MACE-MPA-0 (machine-learned potential) run on Ba3Lu2Se6 [I4/mmm] finished: VRH shear modulus G = 10.49 GPa, modulus of elasticity (Hill average) = 28.99 GPa, second-order elastic constant C11 = 55.09 GPa, second-order elastic constant C12 = 46.36 GPa, second-order elastic constant C13 = 23.47 GPa, second-order elastic constant C33 = 72.98 GPa